Simulation summary

ZnRh2Te4 (C2/m), spin polarization neglected | r2SCAN meta-GGA | crystal density: 7.93 g cm⁻³ | cohesive energy Ec: 3.46 eV atom⁻¹ | density of states at the Fermi level: 0.28 per eV per atom
CsRbMoSe4 (Pnma) | r²SCAN+rVV10 | crystal density: 4.39 g cm⁻³ | decomposition energy ΔEd (compound minus competing phases): -5 meV per atom | cohesive energy Ec: 3.65 eV atom⁻¹
Y2Zr4Mo9Re3 (P-3m1) | DFT (PBE) | crystal density: 9.73 g cm⁻³ | decomposition energy ΔEd (compound minus competing phases): 18 meV per atom | cohesive energy Ec: 6.43 eV atom⁻¹ | density of states at the Fermi level: 0.58 per eV per atom
YIrSn (P-62m) | r2SCAN meta-GGA | crystal density: 10.49 g cm⁻³ | cohesive energy Ec: 5.74 eV atom⁻¹ | density of states at the Fermi level: 0.79 per eV per atom
K2Hg6S7 (P-421m) | r2SCAN meta-GGA | crystal density: 6.27 g cm⁻³ | decomposition energy ΔEd (compound minus competing phases): 4 meV per atom | cohesive energy Ec: 2.19 eV atom⁻¹ [observed: density 6.43 g/cm³ (X-ray density)]
Pd2HgSb2 (Pmmn), spin polarization neglected | r²SCAN+rVV10 | crystal density: 10.17 g cm⁻³ | cohesive energy Ec: 3.36 eV atom⁻¹ | density of states at the Fermi level: 0.383 per eV per atom
KSbSe2 (C2/c) | r²SCAN+rVV10 | crystal density: 4.12 g cm⁻³ | decomposition energy ΔEd (compound minus competing phases): -15 meV per atom | cohesive energy Ec: 3.09 eV atom⁻¹
Na2C2O4 (Fddd) | r2SCAN meta-GGA | crystal density: 2.26 g cm⁻³ | decomposition energy ΔEd (compound minus competing phases): 39 meV per atom | cohesive energy Ec: 5.22 eV atom⁻¹
Pb3CdSe4 (R-3m) | DFT (PBEsol) | crystal density: 8.131 g cm⁻³ | ⟨dNN⟩: 2.967 angstrom | unit-cell parameter a: 4.237 angstrom | c: 41.37 angstrom | mean distance d_avg of the 6 nearest atoms from the Se site: 2.995 angstrom
KAuSe2 (P4/mbm) | r2SCAN meta-GGA | crystal density: 5.86 g cm⁻³ | cohesive energy Ec: 3.04 eV atom⁻¹
elpasolite K2NaScF6 (Fm-3m) | r2SCAN meta-GGA | crystal density: 2.88 g cm⁻³ | decomposition energy ΔEd (compound minus competing phases): -27 meV per atom | cohesive energy Ec: 4.79 eV atom⁻¹
alpha-Mn3O4 | r2SCAN meta-GGA | crystal density: 4.96 g cm⁻³ | decomposition energy ΔEd (compound minus competing phases): 26 meV per atom | cohesive energy Ec: 5.06 eV atom⁻¹ [observed: density 4.7 g/cm³ (hausmannite, printed as specific gravity), cohesive energy 3226.6 kJ/mol (enthalpy of atomisation at 298 K)]
BHS (R3m) | r²SCAN+rVV10 | crystal density: 1.90 g cm⁻³ | decomposition energy ΔEd (compound minus competing phases): 34 meV per atom | cohesive energy Ec: 4.29 eV atom⁻¹
Th2Ti4H13 (R3) | r2SCAN meta-GGA | crystal density: 6.79 g cm⁻³ | decomposition energy ΔEd (compound minus competing phases): 38 meV per atom | cohesive energy Ec: 3.73 eV atom⁻¹ | density of states at the Fermi level: 0.28 per eV per atom
Li3Ag3Mn2Cl10 (C2/m) | r²SCAN+U+rVV10 | crystal density: 3.60 g cm⁻³ | decomposition energy ΔEd (compound minus competing phases): 20 meV per atom
MgFeO2 (C2/c) | r²SCAN+U | crystal density: 4.75 g cm⁻³